Task: estimate the the study of a defect in DD-RSH-CAM (with r2SCAN's lattice and size correction) result for nitrogen incorporated on the oxygen sublattice in K2Tl2V2O7 (P-3m1, no. 164).
Answer: DD-RSH-CAM acceptor transition level of the defect relative to the valence band maximum 0.95 eV and deepest defect level from the nearest band edge (DD-RSH-CAM) 0.95 eV